Formula, Symmetry, Functional, Remark, Result
In6MoO12, R-3, MS1, -, unit cell volume (hexagonal axes) 713.0 Å³; number of formula units Z 3
Na2Pb2O3, R3c, r2SCAN, -, "unit cell volume (hexagonal axes, 42 atoms) 794.6 Å³"
GaAlP₂, No. 160, GFN1-xTB (tight binding), -, unit cell volume (hexagonal axes) 262.9 Å³; number of formula units Z 3
LiHfPtTl, No. 216, r2SCAN, -, unit cell volume (Z = 4) 275.8 Å³
Rb2BaCd2Se3S, Cm, r2SCAN, -, unit cell volume 608.4 Å³; number of atoms in the cell 18
Cs2RbMn2F9, C2, r2SCAN+U+rVV10, -, unit cell volume (Z = 2) 481.0 Å³; volume per atom 17.18 Å³
In₃Ga₂As₅, No. 160, LDA, -, unit cell volume (hexagonal axes) 772.5 Å³; number of formula units Z 3
CrFe4Pd, F-43m, PBEsol, doubtful, unit cell volume (24 atoms) 282.7 Å³; volume per atom 11.78 Å³
WTiS₄, No. 187, GFN1-xTB (tight binding), doubtful: it relaxed to a cell whose proportions differ from the given one's by over 8%, unit cell volume 101.1 Å³; number of atoms in the cell 6
1T-TiTe₂, -, r2SCAN+rVV10, -, unit cell volume 81.96 Å³; number of atoms in the cell 3; volume per atom 27.32 Å³
MgCdZnO₃, No. 36, PBE, -, unit cell volume (Z = 4) 327.1 Å³; volume per atom 13.63 Å³
BaSrCa2Si2, Pmn21, PBEsol, -, unit cell volume 366.0 Å³; number of formula units Z 2; volume per atom 30.50 Å³
Na2CdSiO4, Pc, r2SCAN, -, unit cell volume (Z = 2) 218.7 Å³
Ca₄Zn₂N₂AsP, No. 6, r2SCAN, -, unit cell volume (Z = 1) 192.4 Å³; volume per atom 19.24 Å³
NiAuSn₂, No. 164, PBEsol, -, unit cell volume (4 atoms) 77.59 Å³
HfZrIrGa3, R3m, PBEsol, -, unit cell volume (hexagonal axes) 293.3 Å³; number of atoms in the cell 18
Mo2TeSe3, P3m1, r2SCAN+rVV10, -, unit cell volume 130.8 Å³; number of atoms in the cell 6
monoclinic Cu₂GeS₃, -, revPBE, -, unit cell volume (Z = 4) 465.6 Å³
BaAgSi3, I4mm, mBEEF, -, unit cell volume (Z = 2) 206.9 Å³
MgZrNi2, Fm-3m, r2SCAN-L, -, unit cell volume 240.9 Å³; number of formula units Z 4
RbCl₂, No. 139, r2SCAN, -, unit cell volume 423.4 Å³; number of formula units Z 4; volume per atom 35.28 Å³
high-temperature clinoenstatite (MgSiO₃), -, r2SCAN, -, unit cell volume 430.4 Å³; number of atoms in the cell 40
Ba2ScNbO6, P4/mmm, LDA, -, unit cell volume 136.0 Å³; number of atoms in the cell 10
CsV3Sn3Sb2, P3m1, r2SCAN, -, unit cell volume 253.1 Å³; number of formula units Z 1
TiCu₇, No. 225, r2SCAN+rVV10, -, unit cell volume (32 atoms) 388.1 Å³; volume per atom 12.13 Å³
Cs2GeP2, Ibam, r2SCAN, -, unit cell volume (Z = 4) 693.4 Å³
SnTe₃, No. 129, PBEsol, -, unit cell volume (Z = 2) 247.6 Å³
2H delafossite AlAuO₂, -, PET-OMat-S (machine-learned potential), -, unit cell volume (8 atoms) 91.50 Å³
InSb, -, TPSS, -, unit cell volume 287.3 Å³; number of formula units Z 4
Sn₂Ge, No. 52, r2SCAN, -, unit cell volume (Z = 8) 780.5 Å³; volume per atom 32.52 Å³
Ca₆Rh₂Ag, No. 71, r2SCAN, -, unit cell volume (36 atoms) 1002 Å³
Cs₂KAlCl₆, No. 225, PBEsol, -, unit cell volume (40 atoms) 1176 Å³